{"compound": "AsCuGa₂S₂", "space_group": "I-4m2", "system": "S(As), in the growth regime where the defect forms most readily", "method": "r2SCAN with HSE06 band edges", "defect formation energy ΔHD,q (q = +1, EF = EV) [eV]": -0.35, "defect formation energy ΔHD,q (q = 0, EF = EV) [eV]": 0.80, "defect formation energy ΔHD,q (q = -1, EF = EV) [eV]": 2.41}
{"compound": "BaAg2SnSeS3", "space_group": "P1", "system": "Ba vacancy, in the growth that favours it most", "method": "r2SCAN+rVV10 with HSE06 band edges", "defect formation energy ΔHD,q (q = 0, EF = EV) [eV]": 0.97, "defect formation energy ΔHD,q (q = -1, EF = EV) [eV]": 1.02, "defect formation energy ΔHD,q (q = -2, EF = EV) [eV]": 1.19}
{"compound": "rocksalt strontium sulfide", "system": "Ba(Sr), in the growth regime where the defect forms most readily", "method": "r2SCAN+rVV10 with HSE06 band edges", "defect formation energy ΔHD,q (q = 0, EF = EV) [eV]": 0.32}
{"compound": "eulytine-type bismuth germanate", "system": "Biᵢ, in the growth regime where the defect forms most readily", "method": "r2SCAN with HSE06 band edges", "defect formation energy ΔHD,q (q = +3, EF = EV) [eV]": -4.42, "defect formation energy ΔHD,q (q = +2, EF = EV) [eV]": -1.66, "defect formation energy ΔHD,q (q = 0, EF = EV) [eV]": 4.72, "defect formation energy ΔHD,q (q = -2, EF = EV) [eV]": 11.06, "defect formation energy ΔHD,q (q = -3, EF = EV) [eV]": 15.10}
{"compound": "silver hexafluorotitanate", "space_group": "P4₂/mnm", "system": "Fᵢ, in the growth regime where the defect forms most readily", "method": "r2SCAN with HSE06 band edges", "remark": "further charges may be stable; Its formation energy is below zero at every Fermi level, so either the crystal takes up this defect in bulk, or a competing phase that would limit it isn't listed", "defect formation energy ΔHD,q (q = 0, EF = EV) [eV]": -0.13, "defect formation energy ΔHD,q (q = -1, EF = EV) [eV]": 1.51}
{"compound": "cubic antiperovskite BiCa₃N", "system": "C(N), in the growth regime where the defect forms most readily", "method": "r2SCAN with HSE06 band edges", "defect formation energy ΔHD,q (q = 0, EF = EV) [eV]": 1.14, "defect formation energy ΔHD,q (q = -1, EF = EV) [eV]": 1.70}
{"compound": "SiS2-type beryllium chloride", "system": "Sc(Be), in the growth regime where the defect forms most readily", "method": "r2SCAN+rVV10 with HSE06 band edges", "defect formation energy ΔHD,q (q = +1, EF = EV) [eV]": -1.97, "defect formation energy ΔHD,q (q = 0, EF = EV) [eV]": 2.36, "defect formation energy ΔHD,q (q = -1, EF = EV) [eV]": 8.96, "defect formation energy ΔHD,q (q = -2, EF = EV) [eV]": 16.70, "defect formation energy ΔHD,q (q = -3, EF = EV) [eV]": 25.53}
{"compound": "Ag3AsS4", "space_group": "Pmn21", "system": "Ni on As's site, in the growth that favours it most", "method": "r2SCAN with HSE06 band edges", "defect formation energy ΔHD,q (q = +3, EF = EV) [eV]": 2.04, "defect formation energy ΔHD,q (q = +2, EF = EV) [eV]": 1.88, "defect formation energy ΔHD,q (q = +1, EF = EV) [eV]": 1.39, "defect formation energy ΔHD,q (q = 0, EF = EV) [eV]": 1.88, "defect formation energy ΔHD,q (q = -1, EF = EV) [eV]": 2.80, "defect formation energy ΔHD,q (q = -2, EF = EV) [eV]": 4.17}
{"compound": "BaS₃Sn", "space_group": "Pnma", "system": "Snᵢ, in the growth regime where the defect forms most readily", "method": "r2SCAN+rVV10 with HSE06 band edges", "remark": "further charges may be stable", "defect formation energy ΔHD,q (q = +4, EF = EV) [eV]": -0.84, "defect formation energy ΔHD,q (q = +3, EF = EV) [eV]": -0.39, "defect formation energy ΔHD,q (q = +2, EF = EV) [eV]": -0.02, "defect formation energy ΔHD,q (q = +1, EF = EV) [eV]": 1.22, "defect formation energy ΔHD,q (q = 0, EF = EV) [eV]": 2.08}
{"compound": "tetragonal zinc fluoride", "system": "Sc(Zn), in the growth regime where the defect forms most readily", "method": "r2SCAN with HSE06 band edges", "remark": "further charges may be stable", "defect formation energy ΔHD,q (q = +1, EF = EV) [eV]": -4.28, "defect formation energy ΔHD,q (q = 0, EF = EV) [eV]": 1.01}
{"compound": "AsSbSnZn", "space_group": "Cc", "system": "Al(Sn), in the growth regime where the defect forms most readily", "method": "r2SCAN+rVV10 with HSE06 band edges", "defect formation energy ΔHD,q (q = 0, EF = EV) [eV]": 0.42, "defect formation energy ΔHD,q (q = -1, EF = EV) [eV]": 0.44}
{"compound": "Rb2Li14Pb3O14", "space_group": "Immm", "system": "Li vacancy, site 16o at 0.23 0.34 0.13, in the growth that favours it most", "method": "r2SCAN with HSE06 band edges", "remark": "further charges may be stable", "defect formation energy ΔHD,q (q = +1, EF = EV) [eV]": 1.62, "defect formation energy ΔHD,q (q = 0, EF = EV) [eV]": 1.41, "defect formation energy ΔHD,q (q = -1, EF = EV) [eV]": 2.78}
{"compound": "Ba₄Hf₃O₁₀", "space_group": "I4/mmm", "system": "V(Ba), at (0, 0, 0.3), Wyckoff 4e, for the growth condition that minimizes the defect's E_f", "method": "r2SCAN with HSE06 band edges", "remark": "further charges may be stable", "defect formation energy ΔHD,q (q = +2, EF = EV) [eV]": 4.24, "defect formation energy ΔHD,q (q = 0, EF = EV) [eV]": 4.73, "defect formation energy ΔHD,q (q = -1, EF = EV) [eV]": 4.77, "defect formation energy ΔHD,q (q = -2, EF = EV) [eV]": 5.63}
{"compound": "YAG garnet", "system": "La(Y), in the growth regime where the defect forms most readily", "method": "r2SCAN with HSE06 band edges", "remark": "further charges may be stable", "defect formation energy ΔHD,q (q = 0, EF = EV) [eV]": 0.65}
{"compound": "Li3BS3", "space_group": "Pnma", "system": "Li vacancy, site 8d at 0.17 0.51 0.6, in the growth that favours it most", "method": "r2SCAN with HSE06 band edges", "remark": "further charges may be stable", "defect formation energy ΔHD,q (q = 0, EF = EV) [eV]": 0.85, "defect formation energy ΔHD,q (q = -1, EF = EV) [eV]": 2.25}
{"compound": "InGaAs2", "space_group": "I-42d", "system": "Sn on In's site, in the growth that favours it most", "method": "r2SCAN+rVV10 with HSE06 band edges", "remark": "further charges may be stable", "defect formation energy ΔHD,q (q = +1, EF = EV) [eV]": -0.44, "defect formation energy ΔHD,q (q = 0, EF = EV) [eV]": 0.41}
{"compound": "cesium tetrathioarsenate", "space_group": "Pnma", "system": "S(As), in the growth regime where the defect forms most readily", "method": "r2SCAN+rVV10 with HSE06 band edges", "defect formation energy ΔHD,q (q = +1, EF = EV) [eV]": -0.53, "defect formation energy ΔHD,q (q = 0, EF = EV) [eV]": 1.56, "defect formation energy ΔHD,q (q = -1, EF = EV) [eV]": 3.89}
{"compound": "O₇SeTe₂", "space_group": "Pmn2₁", "system": "N(O), Wyckoff position 4b (0.16, 0.43, 0.24), chemical potentials fixed by the host's decomposition products", "method": "r2SCAN+rVV10 with HSE06 band edges", "defect formation energy ΔHD,q (q = +3, EF = EV) [eV]": 0.17, "defect formation energy ΔHD,q (q = +2, EF = EV) [eV]": 1.06, "defect formation energy ΔHD,q (q = -1, EF = EV) [eV]": 5.83}
{"compound": "CuS₇SiY₃", "space_group": "P6₃", "system": "Ho(Y), in the growth regime where the defect forms most readily", "method": "r2SCAN with HSE06 band edges", "defect formation energy ΔHD,q (q = +2, EF = EV) [eV]": 0.62, "defect formation energy ΔHD,q (q = +1, EF = EV) [eV]": -0.04, "defect formation energy ΔHD,q (q = 0, EF = EV) [eV]": 0.07}
{"compound": "PbSb2O6-type calcium metaantimonate", "system": "Sbᵢ, in the growth regime where the defect forms most readily", "method": "r2SCAN with HSE06 band edges", "remark": "further charges may be stable", "defect formation energy ΔHD,q (q = +2, EF = EV) [eV]": -1.92, "defect formation energy ΔHD,q (q = +1, EF = EV) [eV]": 0.37}
{"compound": "brannerite-type zinc metavanadate", "system": "Al(Zn), in the growth regime where the defect forms most readily", "method": "r2SCAN with HSE06 band edges", "remark": "further charges may be stable", "defect formation energy ΔHD,q (q = +1, EF = EV) [eV]": -2.08, "defect formation energy ΔHD,q (q = 0, EF = EV) [eV]": 1.04}
{"compound": "InGaN2", "space_group": "Pmc21", "system": "interstitial N, in equilibrium with the phases into which the crystal would decompose", "method": "r2SCAN with HSE06 band edges", "defect formation energy ΔHD,q (q = +2, EF = EV) [eV]": 1.50, "defect formation energy ΔHD,q (q = +1, EF = EV) [eV]": 1.99, "defect formation energy ΔHD,q (q = 0, EF = EV) [eV]": 3.43, "defect formation energy ΔHD,q (q = -1, EF = EV) [eV]": 5.56}
{"compound": "BaPdTe", "space_group": "I4₁md", "system": "Br(Te), in the growth regime where the defect forms most readily", "method": "r2SCAN+rVV10 with HSE06 band edges", "defect formation energy ΔHD,q (q = +1, EF = EV) [eV]": 1.02, "defect formation energy ΔHD,q (q = 0, EF = EV) [eV]": 2.09}
{"compound": "orthorhombic KTaP2O6(P2O7)", "space_group": "P212121", "system": "Tm-for-K substitution, Δμ at the growth limit of lowest defect ΔHf", "method": "r2SCAN with HSE06 band edges", "remark": "further charges may be stable", "defect formation energy ΔHD,q (q = +2, EF = EV) [eV]": -6.63, "defect formation energy ΔHD,q (q = +1, EF = EV) [eV]": -2.84}